Calculated properties

formula	space group	functional	result
MgZnSe2	R3m	PBEsol+D3(BJ)	unit cell volume (hexagonal axes) 281.3 Å³; number of formula units Z 3
Zr3Mo3N4	R32	SG4	cell volume (hexagonal axes) 372.8 Å³; number of atoms in the cell 30